DFT results

non-crystalline In$_2$O$_3$-ZnO-GeO$_2$-SnO$_2$ (molar ratio 21.2:30.3:25.5:23)
functional: r2SCAN+rVV10
remark: a learned potential made the glass
clamped-ion relative permittivity: 4.09
ε$_s$: 13.9

AgCu2TaSe4 in P-42m, Ag on Cu's site, in the growth that favours it most
functional: r2SCAN+rVV10 with HSE06 band edges
formation energy E$_f$ of the defect with charge 0 for a Fermi level at the top of the valence band: 0.19 eV

tetragonal O$_4$SeZn in I4$_1$/a, tetragonal
functional: r2SCAN+rVV10
remark: doubtful: two programs disagree under rVV10
c: 13.70 Å

monoclinic Zr-Cr-Fe compound Zr$_2$Cr$_3$Fe in C2/m, monoclinic
functional: DFT-r2SCAN
T$_{Curie}$: 1180 K
magnetic ordering temperature in the mean-field approximation: 2040 K
spin-wave bandwidth: 656 meV